compound  symmetry  theory  minimum eigenvalue of the electron-phonon resistivity tensor ρ_e-ph at 300 K [uOhm cm]  ratio of the largest to the smallest principal resistivity  resistivity due to phonon scattering at 77 K, calculated with Ziman's formula [uOhm cm]  relative temperature coefficient of the electron-phonon resistivity, d(ln ρ)/dT, at 300 K [% per K]  τ_Drude(300 K) [fs]  PBEsol plasma energy [eV]
Zr6Tc5Au  P-3m1, No. 164  GGA-PBEsol  18.61  1.24  2.76  0.366  13.3  4.30